FeOSc₃ [Pm3̄m] by SOGGA11 → volume of the unit cell (5 atoms) 84.49 Å³
MgO₃Sn₂ [Pmn2₁] by GGA-PBEsol → volume of the unit cell 222.2 Å³, number of atoms in the cell 12
Ca₄GeO₈Si [F222] by rigid-ion Morse (force field) → volume of the unit cell 777.0 Å³, number of formula units Z 4, volume per atom 13.87 Å³
Cd₇S₆Se [R3m] by r²SCAN → volume of the unit cell (hexagonal axes) 1086 Å³, number of formula units Z 3
KNbO₆RhSr [Fdd2] by r²SCAN → volume of the unit cell 1986 Å³, number of formula units Z 16
At₂HLa [P6₃/mmc] by r2SCAN+D3(BJ) → volume of the unit cell 254.2 Å³, number of formula units Z 2
YMoC2 [Pnma] by GGA-PBE → volume of the unit cell (Z = 4) 208.6 Å³
ordered Si₀.₅Ge₀.₅ [P3m1] by RPBE → volume of the unit cell 180.6 Å³, number of atoms in the cell 8
MgAs3P [Pc] by PET-MAD-S 1.6+D3(BJ) (machine-learned potential) → volume of the unit cell 217.6 Å³, number of atoms in the cell 10
Ag₂GeLaSb [P4/nmm] by GGA-PBEsol → volume of the unit cell (Z = 2) 224.3 Å³
Ga₄Ir₈LiMgZn₂ [I4/mmm] by GGA-PBEsol → volume of the unit cell 432.5 Å³, number of atoms in the cell 32, volume per atom 13.52 Å³
Dy6ReO12 [P21/c] by r²SCAN → volume of the unit cell (76 atoms) 1031 Å³, volume per atom 13.57 Å³